When Ca4HoO(BO3)3 [Cm] is calculated with r2SCAN, the centre wavenumber of the strongest Raman band is 941 cm-1, the percentage contribution of the strongest mode to the total integrated Raman intensity is 15, the absolute Raman efficiency of the dominant peak is 11 ×10⁻⁹ per cm per sr, the Raman efficiency (total) is 76 ×10⁻⁹ per cm per sr and the average electronic contribution to the dielectric constant is 3.03.

We ran r2SCAN on orthorhombic CuAlSnS4 [Imma] and found that its centre wavenumber of the strongest Raman band is 381 cm-1, its percentage contribution of the strongest mode to the total integrated Raman intensity is 34, its absolute Raman efficiency of the dominant peak is 6700 ×10⁻⁹ per cm per sr, its Raman efficiency (total) is 20000 ×10⁻⁹ per cm per sr and its average electronic contribution to the dielectric constant is 8.07.

When rhombohedral CaCN2 [R-3m] is calculated with r2SCAN, the centre wavenumber of the strongest Raman band is 249 cm-1, the percentage contribution of the strongest mode to the total integrated Raman intensity is 77, the absolute Raman efficiency of the dominant peak is 440 ×10⁻⁹ per cm per sr, the Raman efficiency (total) is 570 ×10⁻⁹ per cm per sr and the average electronic contribution to the dielectric constant is 3.20.

We ran r2SCAN on HfOS [P213] and found that its centre wavenumber of the strongest Raman band is 319 cm-1, its percentage contribution of the strongest mode to the total integrated Raman intensity is 25, its absolute Raman efficiency of the dominant peak is 310 ×10⁻⁹ per cm per sr, its Raman efficiency (total) is 1200 ×10⁻⁹ per cm per sr and its average electronic contribution to the dielectric constant is 6.52.

We ran r2SCAN on tetragonal Ag2BeSnS4 [I-42m] and found that its centre wavenumber of the strongest Raman band is 327 cm-1, its percentage contribution of the strongest mode to the total integrated Raman intensity is 58, its absolute Raman efficiency of the dominant peak is 14000 ×10⁻⁹ per cm per sr, its Raman efficiency (total) is 24000 ×10⁻⁹ per cm per sr and its average electronic contribution to the dielectric constant is 6.65.

We ran r2SCAN on X2-Lu2SiO5 and found that its centre wavenumber of the strongest Raman band is 889 cm-1, its percentage contribution of the strongest mode to the total integrated Raman intensity is 10, its absolute Raman efficiency of the dominant peak is 18 ×10⁻⁹ per cm per sr, its Raman efficiency (total) is 170 ×10⁻⁹ per cm per sr and its average electronic contribution to the dielectric constant is 3.36.

When monoclinic Ag2MgF8 [P2_1/c] is calculated with r2SCAN, the centre wavenumber of the strongest Raman band is 549 cm-1, the percentage contribution of the strongest mode to the total integrated Raman intensity is 57, the absolute Raman efficiency of the dominant peak is 1400 ×10⁻⁹ per cm per sr, the Raman efficiency (total) is 2500 ×10⁻⁹ per cm per sr and the average electronic contribution to the dielectric constant is 2.91.

When rhombohedral B4C [R-3m] is calculated with r2SCAN, the centre wavenumber of the strongest Raman band is 1165 cm-1, the percentage contribution of the strongest mode to the total integrated Raman intensity is 35, the absolute Raman efficiency of the dominant peak is 2400 ×10⁻⁹ per cm per sr, the Raman efficiency (total) is 6800 ×10⁻⁹ per cm per sr and the average electronic contribution to the dielectric constant is 7.84.

We ran r2SCAN on rhombohedral Li4Ta3NbO12 [R3] and found that its centre wavenumber of the strongest Raman band is 602 cm-1, its percentage contribution of the strongest mode to the total integrated Raman intensity is 20, its absolute Raman efficiency of the dominant peak is 650 ×10⁻⁹ per cm per sr, its Raman efficiency (total) is 3200 ×10⁻⁹ per cm per sr and its average electronic contribution to the dielectric constant is 4.72.

When purple plague (AuAl2) is calculated with r2SCAN, the centre wavenumber of the strongest Raman band is 258 cm-1.

We ran r2SCAN on CaAl2Si2O8 [P21] and found that its centre wavenumber of the strongest Raman band is 510 cm-1, its percentage contribution of the strongest mode to the total integrated Raman intensity is 32, its absolute Raman efficiency of the dominant peak is 18 ×10⁻⁹ per cm per sr, its Raman efficiency (total) is 56 ×10⁻⁹ per cm per sr and its average electronic contribution to the dielectric constant is 2.48.

We ran r2SCAN on rhombohedral CsZn2(BO3)Cl2 [R32] and found that its centre wavenumber of the strongest Raman band is 89 cm-1, its percentage contribution of the strongest mode to the total integrated Raman intensity is 69, its absolute Raman efficiency of the dominant peak is 76 ×10⁻⁹ per cm per sr, its Raman efficiency (total) is 110 ×10⁻⁹ per cm per sr and its average electronic contribution to the dielectric constant is 2.42.